Computed values

trigonal MnFe5 in P-3m1 by LDA (remark: another spin order may be lower) -> M_tot per f.u. 10.76 μ_B
MgBe2Te3 in Cc by HSEsol -> total magnetic moment per formula unit 0.00 μB
tetragonal Sc2Ir3AgCd2 in P4/mmm by r2SCAN -> total magnetic moment per formula unit 0.00 μB
trigonal Ce2O3 in P-3m1 by PBEsol (remark: other calculations of this phase find no net moment) -> total spin moment 2.00 μB per formula unit
LiSm2YTe5 in Immm by r2SCAN (remark: 4f moments left out) -> total magnetic moment 0.00 μB per formula unit
trigonal BaNiZnBr6 in P312 by PBEsol+SOC (remark: another spin order may be lower) -> total spin moment 2.00 μB per formula unit
KIn4S5 in C2/m by r2SCAN -> net moment per formula unit 0.00 μB
monoclinic Sr5Si2N6 in C2/c by HSE06 -> magnetic moment 0.00 μB/formula unit
orthorhombic ScZr2Fe in Cmcm by LDA -> total magnetic moment per formula unit 0.00 μB
trigonal FePtF6 in P-31c by r2SCAN+rVV10 (remark: another spin order may be lower) -> net magnetic moment 4.0 μB per formula unit
tetragonal Fe8Ge in I4/mmm by r2SCAN -> magnetic moment 21.27 μB per formula unit
hexagonal Sr3Sc4Zn10 in P-6m2 by PBEsol -> total magnetic moment 0.00 μB per formula unit
SrSm2O4 in Fd-3m by HSE06 (remark: 4f moments left out) -> total spin moment 0.00 μB/formula unit
tetragonal Ba2PrRuO6 in I4/mmm by HSE06 (remark: another spin order may be lower) -> total spin moment per formula unit 3.0 μB
tetragonal Co3Al4 in I4/mmm by PBEsol+SOC (remark: another spin order may be lower) -> total magnetic moment per formula unit 2.34 μB
Ni5Cu in P4/mmm by HSE06 -> magnetic moment 3.76 μB/formula unit